Calculated properties

At the r2SCAN+SOC level, Rh8Sn in I4/mmm shows a conventional cell volume of 258.6 Å³ and a number of formula units Z of 2.
At the DFT (r2SCAN) level, Sr3Ag2 in P4/mbm shows a conventional cell volume (Z = 2) of 347.1 Å³.
At the DFT (r2SCAN) level, La3AgO5 in C2/m shows a conventional cell volume of 658.8 Å³, a number of atoms in the cell of 36 and a volume per atom of 18.30 Å³.
At the r2SCAN+SOC level, rock-salt ScP in Fm-3m shows a conventional cell volume (8 atoms) of 150.4 Å³.
According to DFT (r2SCAN), IrPt4NiSi4 in Pm has a conventional cell volume of 143.1 Å³ and a number of atoms in the cell of 10.
According to r2SCAN+rVV10, portlandite Ca(OH)2 has a conventional cell volume (Z = 1) of 52.50 Å³ and a volume per atom of 10.50 Å³.
According to PET-MAD-S 1.6 (machine-learned potential), BaSrBi in Imm2 has a conventional cell volume of 503.8 Å³ and a number of atoms in the cell of 12.
According to DFT-PBEsol, CaVO3 in Cmcm has a conventional cell volume (Z = 4) of 328.6 Å³.
At the DFT (r2SCAN) level, CaRuSb2Te6 in C2/m shows a conventional cell volume of 638.8 Å³ and a number of formula units Z of 2.
At the r2SCAN+rVV10 level, La2TmSi2 in P4/mbm shows a conventional cell volume (Z = 2) of 262.5 Å³ and a volume per atom of 26.25 Å³.
According to WC, AuCd in P6_3/mmc has a conventional cell volume (4 atoms) of 86.46 Å³.
At the DFT (LDA) level, Ca2P in R-3m shows a conventional cell volume (hexagonal axes, 9 atoms) of 292.2 Å³.
At the r2SCAN+rVV10 level, RbSrAu2Sb2 in P-3m1 shows a conventional cell volume of 185.3 Å³ and a number of formula units Z of 1.
According to DFT-PBEsol, InAl4As4Sb in Imm2 has a conventional cell volume of 501.0 Å³ and a number of atoms in the cell of 20.
At the r2SCAN+rVV10 level, La2GaTe in R-3m shows a conventional cell volume (hexagonal axes) of 390.1 Å³, a number of formula units Z of 3 and a volume per atom of 32.51 Å³.
According to hybrid DFT (HSE06), MgV2P2O10 in C2/m has a conventional cell volume of 350.1 Å³ and a number of formula units Z of 2.
At the SCAN+rVV10 level, CsRbAuSb in P2_1/m shows a conventional cell volume (Z = 2) of 314.5 Å³.
According to DFT-PBEsol, Ag2CdSiS3Te in Pc has a conventional cell volume of 382.2 Å³ and a number of atoms in the cell of 16.
According to hybrid DFT (HSE06), KNbN2 in I-42d has a conventional cell volume (Z = 4) of 293.1 Å³ and a volume per atom of 18.32 Å³.
According to SCAN, TiRuO4 in Cmmm has a conventional cell volume of 126.0 Å³ and a number of formula units Z of 2.
According to rev-vdW-DF2, MgSiPAs in R3m has a conventional cell volume (hexagonal axes) of 272.4 Å³ and a number of formula units Z of 3.
According to r2SCAN+D3(BJ), Bi2O2BrI in P4mm has a conventional cell volume of 136.9 Å³, a number of formula units Z of 1 and a volume per atom of 22.81 Å³.
At the DFT (r2SCAN) level, Ni2IrZn in Cmmm shows a conventional cell volume of 96.64 Å³, a number of formula units Z of 2 and a volume per atom of 12.08 Å³.
According to DFT-PBEsol, HfZrSi2O8 in I-4m2 has a conventional cell volume of 259.3 Å³ and a number of formula units Z of 2.